Calculated properties

| Crystal | Symmetry | Theory | Remark | Result |
|---|---|---|---|---|
| Ba25TiF54 | P1 | r²SCAN | - | net magnetic moment 0.00 μB/formula unit |
| CrSCl | F-43m | GGA-PBE | - | total magnetic moment 0.00 μB/formula unit |
| Nb2V4InSn | P4/mmm | GGA-PBEsol | - | total magnetic moment 0.00 μB per formula unit |
| ilmenite CdSnO3 | R-3 | r2SCAN+rVV10 | - | total magnetic moment 0.00 μB per formula unit |
| TiBeB | Imma | GGA-PBE | - | net moment 0.00 μB/formula unit |
| Tl2ReBr6 | C2/m | r2SCAN+rVV10+SOC | not the ground state | total spin moment 2.93 μB per formula unit |
| Na10TaGaP6 | Pc | r²SCAN | - | magnetic moment 0.00 μB/formula unit |
| K2MnBr4 | I4/mmm | r²SCAN | not the ground state | net magnetic moment 5.00 μB per formula unit |
| Na4MnO4 | P-1 | r2SCAN+U | - | magnetic moment 3.00 μB/formula unit |
| Ti3Mg2 | R-3m | TM | another spin order may be lower | total spin moment 1.90 μB per formula unit |
| LaFe2Ge2 | I4/mmm | r2SCAN+rVV10 | - | net magnetic moment 5.4 μB per formula unit |
| Co3Mn2Pd2Ni | P-4m2 | PBEsol+SOC | another spin order may be lower | net magnetic moment 12.41 μB per formula unit |
| Cr6MnCoSn4 | I4mm | GGA-PBEsol | doubtful | total spin moment 0.08 μB per formula unit |
| Ru5CoNi2 | I4/mmm | LDA (VWN) | another spin order may be lower | total magnetic moment 1.55 μB/formula unit |
| LiAl6Si | R-3m | r2SCAN+rVV10 | - | total magnetic moment per formula unit 0.00 μ_B |
| GdSi2 | I41/amd | r²SCAN | - | total magnetic moment per formula unit 0.00 μB |